First-principles data

| Formula | Symmetry | System | Method | Remark | Result | expt. |
|---|---|---|---|---|---|---|
| Cs4RbBr5 | Immm | - | HSEsol | - | V/N 45.4 Å³/atom | - |
| ordered AlAs0.5Sb0.5 | P-4m2 | +2.4% [001] uniaxial strain, lateral dimensions fixed | DFT-PBEsol | - | ΔE vs. the undeformed cell 4.136 meV atom⁻¹; uniaxial normal stress (compression negative) 2.163 GPa | - |
| Hg2MnTeO6 | R-3 | - | r2SCAN+U | - | mass density 9.05 g cm⁻³; DOS at EF 0.01 per eV per atom | - |
| antifluorite Na2Se | Fm-3m | ε_biax = +3% in the (001) plane, all other strains zero | DFT-PBEsol | - | ΔE vs. the undeformed cell 8.271 meV atom⁻¹; average in-plane normal stress (+ tensile, − compressive) 1.615 GPa | - |
| Au | Im-3m | - | DFT-PBEsol | - | cell parameter a 3.242 angstrom; mass density 19.20 g cm⁻³; nearest-neighbor distance averaged over all atoms 2.807 angstrom; mean Au–neighbor distance (8 nearest neighbors) 2.807 angstrom | Au (fc cubic, Fm-3m): density = 19.3 g/cm³ (293 K) |
| Ga2Ti | Cmmm | - | phonons alone in r2SCAN, at 300 K | - | electron MFP at room temperature from r²SCAN 8.9 nm | - |
| TlAuTe2 | P4/mbm | - | r2SCAN+rVV10 | - | mass density 8.64 g cm⁻³; formation energy with respect to competing phases 7 meV atom⁻¹; cohesive energy of the solid 2.97 eV/atom; DOS at EF 0.04 per eV per atom | - |
| BaBeSi2Te6 | P1 | - | HSEsol | - | calculated band gap Eg 1.89 eV | - |
| Na2SiP2 | Ibam | - | DFT-r2SCAN | - | electronic dielectric constant 6.04 | - |
| MgZr | Pm-3m | - | DFT-r2SCAN | - | V/N 21.8 Å³/atom | - |
| Li2N2Th | P-3m1 | - | DFT-r2SCAN | - | bulk elastic modulus 120 GPa | - |
| NiSiTi | F-43m | P = 15 GPa | DFT-HSE06 | - | calculated band gap Eg 1.16 eV | - |
| AgW | Pm-3m | P = 4 GPa | rev-vdW-DF2 | - | calculated band gap Eg 0.00 eV | - |
| As2BaCu2 | I4/mmm | - | DFT (LDA) | - | formation energy from the elements -0.56 eV/atom | - |
| Ba2SrHg2 | I4/mmm | - | r2SCAN+rVV10 | - | formation energy from the elements -0.49 eV/atom | - |
| wurtzite OZn | P63mc | ε_biax = +3.6% in the (0001) plane, all other strains zero | GLLB-SC | - | harmonic average of the effective mass of holes over crystal directions 0.659 m₀ | unstrained OZn (wurtzite, P63mc): hole mass = 0.59 m_e (single value) |
| Rb2MoBr6 | Fm-3m | - | r2SCAN+U+rVV10 | the magnetic order is undecided | largest site-resolved magnetic moment 1.61 μ_B; saturation magnetisation μ_0M_s 0.08 T; energy change from FM to the most stable non-FM ordering 0.0 meV per magnetic atom | - |
| HfO8W2 | P-3m1 | - | DFT-HSE06 | - | formation energy from the elements -2.53 eV/atom | - |
| AuCNaO3 | P63/mcm | - | DFT-r2SCAN | - | formation energy from the elements -1.26 eV/atom | - |
| CsH4S4Sc | C2/m | - | r2SCAN+rVV10 | - | mass density 2.65 g cm⁻³; formation energy with respect to competing phases 51 meV atom⁻¹; cohesive energy of the solid 3.54 eV/atom | - |
| Al2PtSr | Cmcm | - | DFT (LDA) | - | TD-DFT optical penetration depth δp at λ = 30.4 nm 28.0 nm; TD-DFT optical penetration depth δp at λ = 58.4 nm 18.2 nm; 30.4 nm reflectivity calculated with time-dependent DFT 0.55 %; 58.4 nm reflectivity calculated with time-dependent DFT 2.3 % | - |
| CoNa3Ni2O6 | C2/m | - | DFT-r2SCAN | - | mass density 4.93 g cm⁻³; formation energy with respect to competing phases 9 meV atom⁻¹; cohesive energy of the solid 4.31 eV/atom; DOS at EF 0.04 per eV per atom | - |
| Al2Pt3Ti3 | Cmcm | - | DFT-r2SCAN | - | largest site-resolved magnetic moment 0.47 μ_B; saturation magnetisation μ_0M_s 0.15 T; unsigned degree of spin polarisation at EF 11 %; energy change from FM to the most stable non-FM ordering 4 meV per magnetic atom | - |
| zincblende BP | F-43m | +1.6% [001] uniaxial strain | DFT-PBEsol | - | mass density 2.974 g cm⁻³; nearest-neighbor distance averaged over all atoms 1.964 angstrom; distance from phosphorus to the closest atom in its first coordination shell 1.964 angstrom; longest P–X distance (X = first-shell neighbor) 1.964 angstrom; mean lateral strain ε_lat -0.287 % | unstrained BP (sphalerite, F-43m): density = 2.97 g/cm³ (theoretical (X-ray) density) |